First-principles data

BaHI (P4/nmm) by a calculation of effective masses (r²SCAN on HSE06+D3's structure, without spin-orbit coupling) → hole mass in the lightest direction 0.53 mₑ, hole mass in the heaviest direction 0.99 mₑ, holes' distance to the next band at their edge 1.10 eV, electrons' least distance to the next band, among the states near their edge 1.25 eV, holes' least distance to the next band, among the states near their edge 0.98 eV
BaBi2MgO6 (R3) by a calculation of effective masses (r²SCAN on HSE06's structure, without spin-orbit coupling) → hole mass in the lightest direction 2.90 mₑ, hole mass in the heaviest direction 5.58 mₑ, holes' distance to the next band at their edge 0.81 eV, least vertical distance from the electrons' band to the next, near its edge, in r2SCAN 3.35 eV, holes' least distance to the next band, among the states near their edge 0.55 eV
LiBeSb (P63mc) by r²SCAN+rVV10 → hole mass in the lightest direction 0.11 mₑ, hole mass in the heaviest direction 0.56 mₑ, density-of-states mass of the holes 0.34 mₑ, holes' distance to the next band at their edge 0.13 eV, holes' least distance to the next band, among the states near their edge 0.06 eV, distance from the holes' edge to the other spin's 0.00 eV
RbZn4P3 (P4/mmm) by a calculation of effective masses (r²SCAN on HSE06's structure, without spin-orbit coupling) → hole mass in the lightest direction 0.53 mₑ, hole mass in the heaviest direction 7.76 mₑ, holes' distance to the next band at their edge 0.00 eV, electrons' least distance to the next band, among the states near their edge 1.23 eV, holes' least distance to the next band, among the states near their edge 0.00 eV, mean mass of the heavier carrier in r2SCAN 0.77 mₑ
rhombohedral ordered GeTe0.75S0.25 (R3m) by a calculation of effective masses (r²SCAN on HSE06's structure, without spin-orbit coupling) → hole mass in the lightest direction 0.195 mₑ, hole mass in the heaviest direction 0.365 mₑ, holes' distance to the next band at their edge 0.51 eV, mean mass of the heavier carrier 0.38 mₑ
orthorhombic ThPI (Pmmn) by r²SCAN+D4 → hole mass in the lightest direction 0.24 mₑ, hole mass in the heaviest direction 23.32 mₑ, holes' distance to the next band at their edge 0.81 eV, mean hole mass within the layers 0.33 mₑ
rhombohedral potassium lutetium scandium sulfide (K2LuScS4) (R-3m) by a calculation of effective masses (r²SCAN on HSE06's structure, without spin-orbit coupling) → hole mass in the lightest direction 0.58 mₑ, hole mass in the heaviest direction 14.82 mₑ, holes' distance to the next band at their edge 0.00 eV, electrons' least distance to the next band, among the states near their edge 0.47 eV, holes' least distance to the next band, among the states near their edge 0.00 eV, mean mass of the heavier carrier in r2SCAN 1.02 mₑ
monoclinic SbSBr (C2/m) by a calculation of effective masses (r²SCAN on HSE06+D3's structure, without spin-orbit coupling) → hole mass in the lightest direction 0.76 mₑ, hole mass in the heaviest direction 3.30 mₑ, holes' distance to the next band at their edge 0.33 eV, electrons' least distance to the next band, among the states near their edge 1.00 eV, holes' least distance to the next band, among the states near their edge 0.04 eV
trigonal barium scandium tungsten oxide (Ba3Sc2WO9) (P-3m1) by a calculation of effective masses (r²SCAN on HSE06's structure, without spin-orbit coupling) → hole mass in the lightest direction 1.82 mₑ, hole mass in the heaviest direction 4.73 mₑ, holes' distance to the next band at their edge 0.06 eV, electrons' least distance to the next band, among the states near their edge 0.07 eV, holes' least distance to the next band, among the states near their edge 0.01 eV
cubic calcium magnesium nickel hydride (CaMgNiH4) (P213) by r²SCAN+rVV10 → hole mass in the lightest direction 1.83 mₑ, hole mass in the heaviest direction 1.83 mₑ, density-of-states mass of the holes 9.99 mₑ, holes' distance to the next band at their edge 0.13 eV, holes' least distance to the next band, among the states near their edge 0.00 eV, distance from the holes' edge to the other spin's 0.00 eV
cubic perovskite RbTaO3 by a calculation of effective masses (r²SCAN on HSE06's structure, without spin-orbit coupling) → hole mass in the lightest direction 2.09 mₑ, hole mass in the heaviest direction 2.09 mₑ, holes' distance to the next band at their edge 0.00 eV, electrons' least distance to the next band, among the states near their edge 0.00 eV, holes' least distance to the next band, among the states near their edge 0.00 eV
tetragonal cadmium beryllium sulfide (Cd4BeS5) (I-4) by a calculation of effective masses (r²SCAN on HSE06's structure, without spin-orbit coupling) → hole mass in the lightest direction 0.98 mₑ, hole mass in the heaviest direction 1.09 mₑ, holes' distance to the next band at their edge 0.00 eV, least vertical distance from the electrons' band to the next, near its edge, in r2SCAN 2.78 eV, holes' least distance to the next band, among the states near their edge 0.00 eV
tetragonal ordered Sn0.5Si0.5O2 (I41/amd) by a calculation of effective masses (r²SCAN on HSE06's structure, without spin-orbit coupling) → hole mass in the lightest direction 1.87 mₑ, hole mass in the heaviest direction 5.93 mₑ, holes' distance to the next band at their edge 0.34 eV, electrons' least distance to the next band, among the states near their edge 1.94 eV, holes' least distance to the next band, among the states near their edge 0.26 eV
monoclinic mercury niobium oxide (HgNbO3) (C2/m) by a calculation of effective masses (r²SCAN on HSE06's structure, without spin-orbit coupling) → hole mass in the lightest direction 0.36 mₑ, hole mass in the heaviest direction 4.32 mₑ, holes' distance to the next band at their edge 0.78 eV, electrons' least distance to the next band, among the states near their edge 0.61 eV, holes' least distance to the next band, among the states near their edge 0.64 eV
cubic Ra2BiSbO6 (Fm-3m) by a calculation of effective masses (r²SCAN on HSE06's structure, without spin-orbit coupling) → hole mass in the lightest direction 0.70 mₑ, hole mass in the heaviest direction 0.70 mₑ, holes' distance to the next band at their edge 1.16 eV, electrons' least distance to the next band, among the states near their edge 2.82 eV, holes' least distance to the next band, among the states near their edge 1.06 eV
tetragonal Ca3BN3 (P4/mmm) by a calculation of effective masses (r²SCAN on HSE06's structure, without spin-orbit coupling) → hole mass in the lightest direction 0.55 mₑ, holes' distance to the next band at their edge 0.00 eV, electrons' least distance to the next band, among the states near their edge 0.77 eV, holes' least distance to the next band, among the states near their edge 0.00 eV, mean mass of the heavier carrier in r2SCAN 0.82 mₑ
Tl3AsO4 (Imm2) by a calculation of effective masses (r²SCAN on HSE06's structure, without spin-orbit coupling) → hole mass in the lightest direction 1.53 mₑ, hole mass in the heaviest direction 8.51 mₑ, holes' distance to the next band at their edge 0.38 eV, electrons' least distance to the next band, among the states near their edge 1.32 eV, holes' least distance to the next band, among the states near their edge 0.29 eV
trigonal ZnSnTeO6 (P312) by a calculation of effective masses (r²SCAN on HSE06's structure, without spin-orbit coupling) → hole mass in the lightest direction 1.54 mₑ, hole mass in the heaviest direction 15.1 mₑ, holes' distance to the next band at their edge 0.37 eV, electrons' least distance to the next band, among the states near their edge 4.28 eV, holes' least distance to the next band, among the states near their edge 0.12 eV
monoclinic BaBiO3 (C2/m) by a calculation of effective masses (r²SCAN on HSE06's structure, without spin-orbit coupling) → hole mass in the lightest direction 0.50 mₑ, hole mass in the heaviest direction 3.13 mₑ, holes' distance to the next band at their edge 1.77 eV, least vertical distance from the electrons' band to the next, near its edge, in r2SCAN 4.00 eV, holes' least distance to the next band, among the states near their edge 1.39 eV
Ge2Te3I4 (P-3m1) by r²SCAN+D4 → hole mass in the lightest direction 0.59 mₑ, holes' distance to the next band at their edge 0.61 eV, mean electron mass within the layers 0.16 mₑ
hexagonal MoTeS (P63mc) by a calculation of effective masses (r²SCAN on HSE06+D3's structure, without spin-orbit coupling) → hole mass in the lightest direction 0.65 mₑ, hole mass in the heaviest direction 2.24 mₑ, holes' distance to the next band at their edge 0.34 eV, electrons' least distance to the next band, among the states near their edge 0.58 eV, holes' least distance to the next band, among the states near their edge 0.06 eV
orthorhombic actinium gallium oxide (AcGaO3) (Cmcm) by a calculation of effective masses (r²SCAN on HSE06's structure, without spin-orbit coupling) → hole mass in the lightest direction 0.73 mₑ, holes' distance to the next band at their edge 0.34 eV, electrons' least distance to the next band, among the states near their edge 2.17 eV, holes' least distance to the next band, among the states near their edge 0.00 eV
tetragonal potassium thallium fluoride (K3TlF4) (I4/mmm) by a calculation of effective masses (r²SCAN on HSE06's structure, without spin-orbit coupling) → hole mass in the lightest direction 0.56 mₑ, hole mass in the heaviest direction 21.48 mₑ, holes' distance to the next band at their edge 2.24 eV, electrons' least distance to the next band, among the states near their edge 0.51 eV, holes' least distance to the next band, among the states near their edge 2.15 eV, mean mass of the heavier carrier in r2SCAN 0.95 mₑ
trigonal Bi2Cd2S3I4 (P-3m1) by r²SCAN+D4 → hole mass in the lightest direction 1.39 mₑ, holes' distance to the next band at their edge 0.00 eV, mean electron mass within the layers 0.17 mₑ
monoclinic Ag4P2S7 (C2/c) by a calculation of effective masses (r²SCAN on HSE06's structure, without spin-orbit coupling) → hole mass in the lightest direction 0.62 mₑ, hole mass in the heaviest direction 7.43 mₑ, holes' distance to the next band at their edge 0.11 eV, electrons' least distance to the next band, among the states near their edge 0.15 eV, holes' least distance to the next band, among the states near their edge 0.00 eV, distance from the electrons' edge to the other spin's 0.00 eV
MgSc2S4 (Imma) by a calculation of effective masses (r²SCAN on HSE06's structure, without spin-orbit coupling) → hole mass in the lightest direction 0.61 mₑ, hole mass in the heaviest direction 1.92 mₑ, holes' distance to the next band at their edge 0.08 eV, electrons' least distance to the next band, among the states near their edge 0.02 eV, holes' least distance to the next band, among the states near their edge 0.02 eV, mean mass of the heavier carrier in r2SCAN 0.96 mₑ
SbSeI (Pnma) by a calculation of effective masses (r²SCAN on HSE06+D3's structure, without spin-orbit coupling) → hole mass in the lightest direction 0.75 mₑ, hole mass in the heaviest direction 1.23 mₑ, holes' distance to the next band at their edge 0.09 eV, electrons' least distance to the next band, among the states near their edge 0.00 eV, holes' least distance to the next band, among the states near their edge 0.00 eV, mean mass of the heavier carrier in r2SCAN 0.94 mₑ
rhombohedral TeO3 (R-3c) by a calculation of effective masses (r²SCAN on HSE06's structure, without spin-orbit coupling) → hole mass in the lightest direction 2.58 mₑ, hole mass in the heaviest direction 4.51 mₑ, holes' distance to the next band at their edge 0.06 eV, electrons' least distance to the next band, among the states near their edge 5.00 eV, holes' least distance to the next band, among the states near their edge 0.00 eV
tetragonal ordered Ga0.5Al0.5N (P-4m2) by a calculation of effective masses (r²SCAN on HSE06's structure, without spin-orbit coupling) → hole mass in the lightest direction 1.00 mₑ, hole mass in the heaviest direction 1.85 mₑ, holes' distance to the next band at their edge 0.00 eV, electrons' least distance to the next band, among the states near their edge 0.53 eV, holes' least distance to the next band, among the states near their edge 0.00 eV
trigonal MgSnSb2Br4 (P3m1) by a calculation of effective masses (r²SCAN on HSE06+D3's structure, without spin-orbit coupling) → hole mass in the lightest direction 0.30 mₑ, hole mass in the heaviest direction 19.56 mₑ, holes' distance to the next band at their edge 0.00 eV, electrons' least distance to the next band, among the states near their edge 0.66 eV, holes' least distance to the next band, among the states near their edge 0.00 eV
rhombohedral LuMg2SbO6 (R3) by a calculation of effective masses (r²SCAN on HSE06's structure, without spin-orbit coupling) → hole mass in the lightest direction 4.81 mₑ, hole mass in the heaviest direction 5.12 mₑ, holes' distance to the next band at their edge 0.17 eV, electrons' least distance to the next band, among the states near their edge 3.18 eV, holes' least distance to the next band, among the states near their edge 0.03 eV, distance from the electrons' edge to the other spin's 0.00 eV
tetragonal Li5Al3Si2P2 (P-4m2) by a calculation of effective masses (r²SCAN on HSE06's structure, without spin-orbit coupling) → hole mass in the lightest direction 0.29 mₑ, hole mass in the heaviest direction 0.61 mₑ, holes' distance to the next band at their edge 0.00 eV, electrons' least distance to the next band, among the states near their edge 0.00 eV, holes' least distance to the next band, among the states near their edge 0.00 eV, distance from the electrons' edge to the other spin's 0.00 eV